Simulation summary

cubic double perovskite lanthanum cobalt manganese oxide (#225); PBE; cell volume V (Z = 4) 465.6 Å³
Ba₄Li₂CsAs₃ (#164); r2SCAN+rVV10; cell volume V 410.5 Å³; number of formula units Z 1; volume per atom 41.05 Å³
Cr₂WB₃ (#12); SevenNet-0 (machine-learned potential); volume of the unit cell (24 atoms) 221.7 Å³
CuPt₅Mn₆ (#47); PET-OMat-S (machine-learned potential); cell volume (Z = 1) 177.2 Å³; volume per atom 14.77 Å³
L12 Pt₃Mg; PBEsol; unit cell volume 59.77 Å³; number of formula units Z 1
SiGe (#194); PBE; cell volume V 73.67 Å³; number of formula units Z 2; volume per atom 18.42 Å³
TaNbNi2Si2 (Pmn21); HSE06; conventional cell volume 159.1 Å³; number of atoms in the cell 12; volume per atom 13.26 Å³
VMo₃Ta₂C₃ (#156); BEEF-vdW; unit-cell volume 115.3 Å³; number of atoms in the cell 9
Pt₆Fe₅Ta (#65); r²SCAN; volume of the unit cell 342.0 Å³; number of atoms in the cell 24
PrKP₄O₁₂ (#4); r²SCAN; volume of the unit cell 501.8 Å³; number of formula units Z 2; volume per atom 13.94 Å³
YTe5 (P4/nmm); r2SCAN+rVV10; unit cell volume 382.4 Å³; number of formula units Z 2
GaAuY (#62); PBE; volume of the unit cell (12 atoms) 251.4 Å³
CuCoHf (#63); r²SCAN; conventional cell volume 168.8 Å³; number of formula units Z 4
TlAlPAs (I41md); PET-MAD-S 1.6 (machine-learned potential); unit cell volume (16 atoms) 331.7 Å³
sodium phosphanide (NaPH₂) (#44); HSE06; volume of the conventional unit cell 125.6 Å³; number of formula units Z 2
MnVO3 (R3c); PBE; cell volume (hexagonal axes) 300.9 Å³; number of atoms in the cell 30
SiGeC₃ (#8); r²SCAN; volume of the unit cell (Z = 4) 207.6 Å³
BaSrHf2O6 (I-42m); PBEsol; unit cell volume 278.3 Å³; number of formula units Z 2
alpha-VIr (Cmmm); PET-MAD-S 1.6 (machine-learned potential); conventional cell volume 108.8 Å³; number of atoms in the cell 8
Cu3Zn2S5 (I4/mmm); PBEsol; conventional cell volume 292.3 Å³; number of atoms in the cell 20
In₂Rb (#74); HSE06; cell volume V (12 atoms) 413.5 Å³
Sr4Sb6O19 (I23); r2SCAN+rVV10; unit cell volume (58 atoms) 814.3 Å³; volume per atom 14.04 Å³
Si3SnO6 (R-3m); r²SCAN; volume of the conventional unit cell (hexagonal axes, 30 atoms) 343.8 Å³; volume per atom 11.46 Å³
NiAuIn (F-43m); WC; conventional cell volume (12 atoms) 213.4 Å³
AuCuInGaTeSe3 (P1); r²SCAN; conventional cell volume 208.0 Å³; number of formula units Z 1
SnZnCu₂Te₃Se (#8); r2SCAN+rVV10; unit cell volume 428.3 Å³; number of atoms in the cell 16
Ni₄NbZr₂Si₄ (#44); r²SCAN; cell volume V 303.5 Å³; number of formula units Z 2
CuPt (#65); r²SCAN; volume of the unit cell (Z = 8) 216.6 Å³
cotunnite-type calcium dihydride (#62); r2SCAN+D3; cell volume 138.4 Å³; number of atoms in the cell 12
In₂Ni (#225); SevenNet-l3i5 (machine-learned potential); unit cell volume (12 atoms) 243.5 Å³; volume per atom 20.29 Å³
BN (F-43m); r²SCAN; cell volume V (Z = 4) 47.04 Å³; volume per atom 5.880 Å³
body-centered cubic molybdenum; LDA; volume of the unit cell 30.24 Å³; number of atoms in the cell 2